First-principles data

With r2SCAN, we obtain for rhombohedral Yb3BiRu4O14 in #166 a net magnetic moment of 0.65 μB/formula unit.
With PBEsol, we obtain for tetragonal MnFe2Al3 in #123 a net magnetic moment of 0.94 μB/formula unit.
With r2SCAN, we obtain for orthorhombic NaMoO3 in #62 a net magnetic moment of 0.00 μB/formula unit.
Calculations on triclinic Ba2Ge5S12 in #1 with r2SCAN+rVV10 yield a net magnetic moment of 0.00 μB/formula unit.
With r2SCAN, we obtain for Cu24RhTi3Mo4Se32 in I-42m (remark: the magnetic order is undecided) a net magnetic moment of 1.01 μB/formula unit.
Calculations on monoclinic Mn2Pd3Ni in #12 with r2SCAN+SOC (remark: another spin order may be lower) yield a net magnetic moment of 9.86 μB/formula unit.
With HSEsol, we obtain for rhombohedral BiIn2AsO6 in #146 a net magnetic moment of 0.00 μB/formula unit.
With r2SCAN+D3, we obtain for orthorhombic BiHgS2Cl in #62 a net magnetic moment of 0.00 μB/formula unit.
Calculations on monoclinic NiNbO4 in #12 with r2SCAN+U yield a net magnetic moment of 1.00 μB/formula unit.
Calculations on triclinic Sr2Ge5S12 in #1 with r2SCAN yield a net magnetic moment of 0.00 μB/formula unit.
With r2SCAN, we obtain for Sr3RhCrO6 in R-3c a net magnetic moment of 0.00 μB/formula unit.
With r2SCAN, we obtain for hexagonal SrHgZn in #194 a net magnetic moment of 0.00 μB/formula unit.
Calculations on monoclinic CuTi2S4 in #12 with r2SCAN yield a net magnetic moment of 0.00 μB/formula unit.
With r2SCAN, we obtain for Li4NiCu7Si4 in P-43m a net magnetic moment of 0.00 μB/formula unit.
Calculations on tetragonal Ba2RuNbO6 in #123 with PBEsol (remark: another spin order may be lower) yield a net magnetic moment of 1.05 μB/formula unit.
Calculations on trigonal HfSeS in #156 with rev-vdW-DF2 yield a net magnetic moment of 0.00 μB/formula unit.
Calculations on rhombohedral Bi10Se3 in #166 with r2SCAN+D4 yield a net magnetic moment of 0.00 μB/formula unit.
Calculations on orthorhombic FePd5Pt6 in #71 with r2SCAN yield a net magnetic moment of 7.01 μB/formula unit.
With r2SCAN, we obtain for cubic Ti17Ru31Ge16 in #217 a net magnetic moment of 0.00 μB/formula unit.
Calculations on tetragonal LiAlSi2O6 in #78 with r2SCAN yield a net magnetic moment of 0.00 μB/formula unit.
Calculations on rhombohedral CdSn2As2 in #166 with r2SCAN yield a net magnetic moment of 0.00 μB/formula unit.
With PBE, we obtain for tetragonal La2RuGaO6 in #87 (remark: another spin order may be lower) a net magnetic moment of 1.00 μB/formula unit.
Calculations on tetragonal Ga2SiS in #122 with r2SCAN yield a net magnetic moment of 0.00 μB/formula unit.
Calculations on anorpiment (As2S3) in P-1 with r2SCAN+rVV10 yield a net magnetic moment of 0.00 μB/formula unit.
With r2SCAN, we obtain for orthorhombic U2O2Cl5 in #63 a net magnetic moment of 0.00 μB/formula unit.
Calculations on orthorhombic Cs3NaPb4 in #63 with r2SCAN yield a net magnetic moment of 0.00 μB/formula unit.
With r2SCAN, we obtain for tetragonal EuZrO2Cl2 in #99 (remark: another spin order may be lower) a net magnetic moment of 6.95 μB/formula unit.
Calculations on Tl8TeSe3 in R-3m with PBE yield a net magnetic moment of 0.00 μB/formula unit.
Calculations on orthorhombic Y3ReC3 in #63 with r2SCAN+rVV10 (remark: the magnetic order is undecided) yield a net magnetic moment of 0.46 μB/formula unit.
With r2SCAN, we obtain for tetragonal MgMnPd in #123 a net magnetic moment of 0.00 μB/formula unit.
Calculations on tetragonal Na6HCl3 in #99 with r2SCAN+rVV10 yield a net magnetic moment of 0.00 μB/formula unit.
With PBE0, we obtain for triclinic AgHf7O16 in #1 (remark: the magnetic order is undecided) a net magnetic moment of 1.00 μB/formula unit.